formula, symmetry, functional, result
BaTiO3, No. 38, r²SCAN, average net Bader charge per Ba atom 1.58 e; average net Bader charge per Ti atom 2.29 e; average net Bader charge per O atom -1.29 e
Ra3Si6O12N2, No. 147, r²SCAN, average net Bader charge per Ra atom 1.70 e; average net Bader charge per Si atom 3.29 e; average net Bader charge per O atom -1.67 e; average net Bader charge per N atom -2.41 e
LiMn2(PO4)2·2H2O, No. 1, r²SCAN+U, average net Bader charge per Li atom 0.90 e; average net Bader charge per Mn atom 1.77 e; average net Bader charge per H atom 0.65 e; average net Bader charge per P atom 3.87 e; average net Bader charge per O atom -1.48 e
K4TlAt5, No. 139, r²SCAN+rVV10, average net Bader charge per K atom 0.81 e; average net Bader charge per Tl atom 0.53 e; average net Bader charge per At atom -0.76 e
La3PtSi3, No. 12, r²SCAN, average net Bader charge per La atom 1.38 e; average net Bader charge per Pt atom -1.58 e; average net Bader charge per Si atom -0.85 e
CaMg6Ga2, No. 123, r²SCAN, average net Bader charge per Ca atom 1.40 e; average net Bader charge per Mg atom 0.55 e; average net Bader charge per Ga atom -2.36 e
K4BiPu3S8, No. 166, r²SCAN+rVV10, average net Bader charge per K atom 0.80 e; average net Bader charge per Bi atom 1.37 e; average net Bader charge per Pu atom 1.82 e; average net Bader charge per S atom -1.26 e
Ag3AsO4, No. 218, r²SCAN, average net Bader charge per Ag atom 0.66 e; average net Bader charge per As atom 2.76 e; average net Bader charge per O atom -1.18 e
Na2MnVSe4, No. 10, r²SCAN, average net Bader charge per Na atom 0.85 e; average net Bader charge per Mn atom 1.21 e; average net Bader charge per V atom 1.43 e; average net Bader charge per Se atom -1.09 e
Ti3NiGa2C, No. 227, r²SCAN, average net Bader charge per Ti atom 1.43 e; average net Bader charge per Ni atom -0.97 e; average net Bader charge per Ga atom -0.58 e; average net Bader charge per C atom -2.17 e
Ti8Nb2Rh, C2/m, r²SCAN, average net Bader charge per Ti atom 0.62 e; average net Bader charge per Nb atom -1.15 e; average net Bader charge per Rh atom -2.67 e
Mg5Zr, C2/m, r²SCAN, average net Bader charge per Mg atom 0.72 e; average net Bader charge per Zr atom -3.60 e
Rh6Ga5Al, No. 71, r²SCAN, average net Bader charge per Rh atom -0.89 e; average net Bader charge per Ga atom 0.66 e; average net Bader charge per Al atom 2.06 e
SrLaIn6, No. 123, r²SCAN, average net Bader charge per Sr atom 1.24 e; average net Bader charge per La atom 1.23 e; average net Bader charge per In atom -0.41 e
KCeF5, Immm, r²SCAN, average net Bader charge per K atom 0.92 e; average net Bader charge per Ce atom 2.64 e; average net Bader charge per F atom -0.71 e
C8H10Cu2I3NO2, No. 2, r²SCAN+rVV10, average net Bader charge per N atom -1.34 e; average net Bader charge per H atom 0.11 e; average net Bader charge per Cu atom 0.33 e; average net Bader charge per C atom 0.42 e; average net Bader charge per O atom -1.19 e; average net Bader charge per I atom -0.45 e
Bi2Sb3, No. 8, r²SCAN+rVV10, average net Bader charge per Bi atom 0.24 e; average net Bader charge per Sb atom -0.16 e
C13H18N2O4, No. 9, r²SCAN+rVV10, average net Bader charge per C atom 0.23 e; average net Bader charge per H atom 0.27 e; average net Bader charge per O atom -1.29 e; average net Bader charge per N atom -1.37 e
Na2SeO3, P21/c, r²SCAN, average net Bader charge per Na atom 0.88 e; average net Bader charge per Se atom 1.99 e; average net Bader charge per O atom -1.25 e
Hf3NbFe2, No. 123, r²SCAN, average net Bader charge per Hf atom 1.08 e; average net Bader charge per Nb atom -0.56 e; average net Bader charge per Fe atom -1.33 e
Rb2YbMgSb2, No. 115, r²SCAN+rVV10, average net Bader charge per Rb atom 0.72 e; average net Bader charge per Yb atom 1.28 e; average net Bader charge per Mg atom 1.46 e; average net Bader charge per Sb atom -2.09 e
La2Ir3CuSn4, No. 115, r²SCAN, average net Bader charge per La atom 1.63 e; average net Bader charge per Ir atom -1.48 e; average net Bader charge per Cu atom -0.20 e; average net Bader charge per Sn atom 0.34 e
SrPtGeO6, No. 163, r²SCAN, average net Bader charge per Sr atom 1.71 e; average net Bader charge per Pt atom 1.95 e; average net Bader charge per Ge atom 2.51 e; average net Bader charge per O atom -1.03 e
CH3Cl3Te, No. 14, r²SCAN+rVV10, average net Bader charge per C atom -0.39 e; average net Bader charge per H atom 0.10 e; average net Bader charge per Te atom 1.66 e; average net Bader charge per Cl atom -0.52 e
CsSnH, No. 11, r²SCAN+rVV10, average net Bader charge per Cs atom 0.72 e; average net Bader charge per Sn atom -0.23 e; average net Bader charge per H atom -0.49 e
Mg2TiRh3, No. 123, r²SCAN, average net Bader charge per Mg atom 1.58 e; average net Bader charge per Ti atom 1.53 e; average net Bader charge per Rh atom -1.56 e
Sr10Mg5WMo4O30, No. 2, r²SCAN, average net Bader charge per Sr atom 1.64 e; average net Bader charge per Mg atom 1.76 e; average net Bader charge per W atom 3.13 e; average net Bader charge per Mo atom 2.87 e; average net Bader charge per O atom -1.33 e
Sr2CoGe2, No. 12, r²SCAN, average net Bader charge per Sr atom 1.30 e; average net Bader charge per Co atom -0.26 e; average net Bader charge per Ge atom -1.17 e
Cs3OsO5, No. 63, r²SCAN, average net Bader charge per Cs atom 0.87 e; average net Bader charge per Os atom 2.62 e; average net Bader charge per O atom -1.05 e
CaYCuZn, No. 99, r²SCAN, average net Bader charge per Ca atom 1.29 e; average net Bader charge per Y atom 1.48 e; average net Bader charge per Cu atom -1.47 e; average net Bader charge per Zn atom -1.30 e
LaGaSe2, C2, r²SCAN+rVV10, average net Bader charge per La atom 1.75 e; average net Bader charge per Ga atom 0.43 e; average net Bader charge per Se atom -1.09 e
HfNi2Pt, No. 123, r²SCAN, average net Bader charge per Hf atom 1.77 e; average net Bader charge per Ni atom -0.28 e; average net Bader charge per Pt atom -1.21 e